DFT results

* FeAsS (P21/c), at 600 K: r²SCAN κ_L along a in a single 100 nm grain 8.9 W/(m·K), κ_L along b in a single 100 nm grain 9.2 W/(m·K), phonon thermal conductivity in the c direction inside one 100 nm grain 9.1 W/(m·K)
* TlMnAs3S6 (P31c, #159), temperature: 300 K: r²SCAN κ_L along a in a single 100 nm grain 0.23 W/(m·K), κ_L along b in a single 100 nm grain 0.23 W/(m·K), phonon thermal conductivity in the c direction inside one 100 nm grain 1.8 W/(m·K)
* Ag2Cr2SbS6 (C2/m, #12), temperature: 300 K: r²SCAN κ_L along a in a single 100 nm grain 4.0 W/(m·K), κ_L along b in a single 100 nm grain 3.6 W/(m·K), phonon thermal conductivity in the c direction inside one 100 nm grain 3.4 W/(m·K)
* In2Ga4O9 (P-3c1, #165), temperature: 600 K: r²SCAN κ_L along a in a single 100 nm grain 2.9 W/(m·K), κ_L along b in a single 100 nm grain 2.9 W/(m·K), phonon thermal conductivity in the c direction inside one 100 nm grain 3.2 W/(m·K)
* Na4CuAuAs2 (C2/m, #12), temperature: 300 K: r²SCAN κ_L along a in a single 100 nm grain 1.1 W/(m·K), κ_L along b in a single 100 nm grain 1.0 W/(m·K), phonon thermal conductivity in the c direction inside one 100 nm grain 1.4 W/(m·K)
* LaGaIrO6 (P-31c, #163), temperature: 300 K: r²SCAN κ_L along a in a single 100 nm grain 3.0 W/(m·K), κ_L along b in a single 100 nm grain 3.0 W/(m·K), phonon thermal conductivity in the c direction inside one 100 nm grain 2.5 W/(m·K)
* BiRuSe (P21/c, #14), temperature: 600 K: r²SCAN κ_L along a in a single 100 nm grain 3.1 W/(m·K), κ_L along b in a single 100 nm grain 3.3 W/(m·K), phonon thermal conductivity in the c direction inside one 100 nm grain 3.2 W/(m·K)
* Cs2Li2GeO4 (P-1, #2), temperature: 300 K: r²SCAN κ_L along a in a single 100 nm grain 1.1 W/(m·K), κ_L along b in a single 100 nm grain 0.99 W/(m·K), phonon thermal conductivity in the c direction inside one 100 nm grain 0.68 W/(m·K)
* As2Te3O11 (P-1, #2), temperature: 300 K: r²SCAN+rVV10 κ_L along a in a single 100 nm grain 3.7 W/(m·K), κ_L along b in a single 100 nm grain 1.9 W/(m·K), phonon thermal conductivity in the c direction inside one 100 nm grain 2.4 W/(m·K)
* FeP4 (C2221), at 300 K: r²SCAN κ_L along a in a single 100 nm grain 22 W/(m·K), κ_L along b in a single 100 nm grain 19 W/(m·K), phonon thermal conductivity in the c direction inside one 100 nm grain 18 W/(m·K)
* monoclinic NdAl3(BO3)4 (C2/c, #15), temperature: 300 K: r²SCAN κ_L along a in a single 100 nm grain 6.1 W/(m·K), κ_L along b in a single 100 nm grain 7.0 W/(m·K), phonon thermal conductivity in the c direction inside one 100 nm grain 4.1 W/(m·K)
* 2H-AgCoO2 (P63/mmc), at 600 K: r²SCAN+U κ_L along a in a single 100 nm grain 31 W/(m·K), κ_L along b in a single 100 nm grain 31 W/(m·K), phonon thermal conductivity in the c direction inside one 100 nm grain 12 W/(m·K)
* YRhF6 (R-3), at 300 K: r²SCAN κ_L along a in a single 100 nm grain 1.9 W/(m·K), κ_L along b in a single 100 nm grain 1.9 W/(m·K), phonon thermal conductivity in the c direction inside one 100 nm grain 2.8 W/(m·K)
* Cu2Ga2SeS3 (C2, #5), temperature: 600 K: r²SCAN κ_L along a in a single 100 nm grain 2.3 W/(m·K), κ_L along b in a single 100 nm grain 2.0 W/(m·K), phonon thermal conductivity in the c direction inside one 100 nm grain 2.2 W/(m·K)
* Zn2SiTe4 (I-42m), at 600 K: r²SCAN+rVV10 κ_L along a in a single 100 nm grain 1.4 W/(m·K), κ_L along b in a single 100 nm grain 1.4 W/(m·K), phonon thermal conductivity in the c direction inside one 100 nm grain 2.1 W/(m·K)
* β-CaSiO3 (P-1, #2), temperature: 300 K: r²SCAN κ_L along a in a single 100 nm grain 3.1 W/(m·K), κ_L along b in a single 100 nm grain 4.2 W/(m·K), phonon thermal conductivity in the c direction inside one 100 nm grain 2.7 W/(m·K)
* Zn2TeSe (Cm, #8), temperature: 300 K: r²SCAN+rVV10 κ_L along a in a single 100 nm grain 4.7 W/(m·K), κ_L along b in a single 100 nm grain 5.8 W/(m·K), phonon thermal conductivity in the c direction inside one 100 nm grain 5.1 W/(m·K)
* NiPSe3 (C2/m), at 300 K: r²SCAN+rVV10 κ_L along a in a single 100 nm grain 6.5 W/(m·K), κ_L along b in a single 100 nm grain 6.1 W/(m·K), phonon thermal conductivity in the c direction inside one 100 nm grain 1.2 W/(m·K)
* RbY2CuS4 (Cmcm, #63), temperature: 600 K: r²SCAN κ_L along a in a single 100 nm grain 1.7 W/(m·K), κ_L along b in a single 100 nm grain 0.92 W/(m·K), phonon thermal conductivity in the c direction inside one 100 nm grain 1.1 W/(m·K)
* BaPdF4 (I4/mcm, #140), temperature: 300 K: r²SCAN κ_L along a in a single 100 nm grain 1.7 W/(m·K), κ_L along b in a single 100 nm grain 1.7 W/(m·K), phonon thermal conductivity in the c direction inside one 100 nm grain 2.3 W/(m·K)
* ZnCoPdO4 (Imma), at 300 K: r²SCAN+U κ_L along a in a single 100 nm grain 8.5 W/(m·K), κ_L along b in a single 100 nm grain 13 W/(m·K), phonon thermal conductivity in the c direction inside one 100 nm grain 8.3 W/(m·K)
* SrMnSbF (P4/nmm, #129), temperature: 300 K: r²SCAN κ_L along a in a single 100 nm grain 3.2 W/(m·K), κ_L along b in a single 100 nm grain 3.2 W/(m·K), phonon thermal conductivity in the c direction inside one 100 nm grain 1.9 W/(m·K)
* MnSbSe4 (C2/m), at 300 K: r²SCAN+rVV10 (remark: metallic, and in good metals electrons carry most of the heat; the lattice part leaves out scattering by electrons, so may be too high) κ_L along a in a single 100 nm grain 0.76 W/(m·K), κ_L along b in a single 100 nm grain 7.4 W/(m·K), phonon thermal conductivity in the c direction inside one 100 nm grain 5.6 W/(m·K)
* Ba2MgB6O12 (R-3), at 600 K: r²SCAN κ_L along a in a single 100 nm grain 1.6 W/(m·K), κ_L along b in a single 100 nm grain 1.6 W/(m·K)
* K4EuP2S8 (Ibam, #72), temperature: 300 K: r²SCAN+rVV10 κ_L along a in a single 100 nm grain 0.53 W/(m·K), κ_L along b in a single 100 nm grain 0.36 W/(m·K), phonon thermal conductivity in the c direction inside one 100 nm grain 0.68 W/(m·K)
* FeTaTe3 (P21/m, #11), temperature: 300 K: r²SCAN+rVV10 κ_L along a in a single 100 nm grain 0.82 W/(m·K), κ_L along b in a single 100 nm grain 5.1 W/(m·K), phonon thermal conductivity in the c direction inside one 100 nm grain 2.6 W/(m·K)
* AgCu2TaS4 (P-42m, #111), temperature: 600 K: r²SCAN κ_L along a in a single 100 nm grain 1.1 W/(m·K), κ_L along b in a single 100 nm grain 1.1 W/(m·K), phonon thermal conductivity in the c direction inside one 100 nm grain 0.76 W/(m·K)
* CaPdIrO6 (P-31c), at 300 K: r²SCAN κ_L along a in a single 100 nm grain 8.6 W/(m·K), κ_L along b in a single 100 nm grain 8.6 W/(m·K), phonon thermal conductivity in the c direction inside one 100 nm grain 2.9 W/(m·K)
* AgCr(PO4)2 (P-1, #2), temperature: 300 K: r²SCAN+U κ_L along a in a single 100 nm grain 3.8 W/(m·K), κ_L along b in a single 100 nm grain 5.4 W/(m·K), phonon thermal conductivity in the c direction inside one 100 nm grain 3.5 W/(m·K)
* CaIn2Se4 (Cccm, #66), temperature: 300 K: r²SCAN+rVV10 κ_L along a in a single 100 nm grain 1.6 W/(m·K), κ_L along b in a single 100 nm grain 0.74 W/(m·K), phonon thermal conductivity in the c direction inside one 100 nm grain 0.68 W/(m·K)
* LaYV2O8 (I-4m2, #119), temperature: 600 K: r²SCAN κ_L along a in a single 100 nm grain 2.2 W/(m·K), κ_L along b in a single 100 nm grain 2.2 W/(m·K), phonon thermal conductivity in the c direction inside one 100 nm grain 3.0 W/(m·K)
* Sc6MoO12 (R-3, #148), temperature: 300 K: r²SCAN κ_L along a in a single 100 nm grain 3.3 W/(m·K), κ_L along b in a single 100 nm grain 3.3 W/(m·K), phonon thermal conductivity in the c direction inside one 100 nm grain 4.5 W/(m·K)